We ran DFT-r2SCAN on Sc4SnSbN2 in P-6m2 and found that its calculated E_gap is 0.00 eV.
We ran r²SCAN+rVV10 on scandium oxide (100) (Ia-3) with a calcium telluride (100) (Fm-3m) overlayer and found that its work of separation (WoS) is 1.24 J m⁻², its shortest film–substrate distance is 2.19 Å and its interface dipole potential step ΔV is 2.03 eV.
When LiSr2CuN2 in P4_2/mnm is calculated with DFT-r2SCAN, the electric field gradient (EFG) Vzz at nitrogen nuclei is 2.57 ×10²¹ V/m², the N quadrupolar asymmetry parameter ηQ is 0.88, the magnitude of the N quadrupole coupling constant is 1.27 MHz and the position of the highest-frequency peak in the nitrogen NQR spectrum is 1.23 MHz.
When mobile holes (h⁺) in AgInSeS in I2_12_12_1 is calculated with r²SCAN with spin–orbit coupling (remark: The undoped crystal's own electrons and holes change the coefficient by 10 μV/K or more up to 10¹⁸ per cm³ at 600 K and up to 10¹⁹ at 900 K, and the second set's often at heavier doping and lower temperature too. Those values, of which some even have their sign reversed, hang on the gap, and on giving electrons and holes the same relaxation time. r2SCAN usually makes a gap too narrow. HSE06 gives these bands a gap of 1.23 eV), the largest ratio of power factor to scattering time at 300 K with a thermopower of at least 100 μV/K in magnitude is 8.1 ×10¹⁰ W/(m K² s).
When Nb2O2I3Br in P1 is calculated with DFT-PBEsol, the CBM effective mass is 0.95 mₑ.
When TlBa3US6 in R-3c is calculated with r²SCAN+rVV10, the shortest U–S distance is 2.63 Å, the shortest Tl–S distance is 3.17 Å and the shortest Ba–S distance is 3.24 Å.
We ran DFT-r2SCAN on Ca2Ir4ZnGa3 in P-4m2 and found that its DOS(EF) (with SOC) is 0.37 per eV per atom.
When MgB2C2 in Pnnm is calculated with r²SCAN with the gap of HSE06, with independent particles, the thin-film extinction coefficient (k) at λ = 248 nm is 1.45 and the film refractive index at 248 nm is 2.24.
When Ca2RuPt3Ge4 in P-4m2 is calculated with DFT-r2SCAN (remark: metallic, and in good metals electrons carry most of the heat), the ratio of bulk to shear moduli (K/G) is 2.83, the longitudinal speed of sound is 4.44 km/s, the transverse sound velocity is 2.17 km/s, the Debye velocity is 2.44 km/s, the ΘD is 275 K and the theoretical minimum κL is 0.70 W/(m·K).
When MgGaAlTe4 in I-4 is calculated with DFT-r2SCAN, the no is 2.642 and the nc is 2.699.
When C14H15NO in Pc is calculated with DFT-HSE06, the calculated smallest direct gap is 4.39 eV and the calculated band gap with SOC is 4.39 eV.
When CdBe5S4Te2 in P3m1 is calculated with SevenNet-0 (machine-learned potential), the lowest optical-branch frequency at the BZ center (negative for an imaginary mode) is 25.48 cm⁻¹.
When Co2GaGe2 in P-3m1 is calculated with DFT-r2SCAN, the maximum ρλ over the transport axes is 29.9 ×10⁻¹⁶ Ω m².
We ran DFT-r2SCAN on RaGaSiH in P3m1 and found that its CBM effective mass is 0.33 mₑ.
When ZrSiO4 in I41/amd is calculated with PET-OMat, Reuss's bound at 300 K, on a structure that the potential relaxed and DFT didn't, the B0 is 196 GPa. Experiment gives ZrSiO4 (I41/amd) a bulk modulus of 227 GPa (zircon, single crystal, 298 K, assumed K' of 6.5; data considered anomalous, high-pressure X-ray diffraction).
We ran DFT-r2SCAN on Y2MgRu2 in P4/mbm and found that its interband part of Im ε(ω) at a photon energy of 3 eV is 16 and its interband part of Im ε(ω) at a photon energy of 5 eV is 5.6.
When TiCu3Al4 in P4/mmm (at the lattice parameters of TiCu3Zn4) is calculated with DFT-PBEsol, the calculated E_gap is 0.00 eV.
When LiMg3Hf4Co6 in Pm is calculated with vdW-DF2, the heat of formation is -0.18 eV atom⁻¹.
We ran rigid-ion Morse (force field) on SrMgO2 in P4/nmm and found that its lowest optical-branch frequency at the BZ center (negative for an imaginary mode) is 74.41 cm⁻¹.
When Hf2W2C3 in C2/m is calculated with DFT-r2SCAN, the Hf-5d N(EF) per eV per Hf atom is 0.30, the W-5d N(EF) per eV per W atom is 0.72 and the C-2p N(EF) per eV per C atom is 0.13.
We ran r²SCAN+U on YNi2SbO6 in R3 (T = 600 K) and found that its lattice thermal conductivity κL in the a direction is 4.2 W/(m·K), its κ_lat (b axis) is 4.2 W/(m·K) and its phonon thermal conductivity parallel to c is 4.3 W/(m·K).
When C10H14CuIS2 in C2/m is calculated with r²SCAN+rVV10 shifted to the HSE06 gap, the threshold energy for direct absorption of 1 per micrometer is 3.29 eV, the calculated offset of the absorption onset above the band gap is 0.05 eV, the threshold energy for direct absorption of 10 per micrometer is 5.10 eV, the direct contribution to the absorption coefficient at 589 nm is 0.00 per μm and the limiting efficiency of a 0.5-micrometre-thick solar cell based on the direct absorption spectrum is 2.1 %.
We ran r²SCAN+rVV10 on zinc sulfide (110) (F-43m) with a rhodium(110) (Fm-3m) overlayer and found that its shortest film–substrate distance is 2.21 Å and its interface dipole potential step ΔV is -0.38 eV.
We ran r²SCAN+rVV10 on Hg3PuO2F6 in Cmmm and found that its shortest Hg–O distance is 2.01 Å, its shortest Pu–F distance is 2.16 Å and its distance between nearest fluorine atoms is 2.36 Å.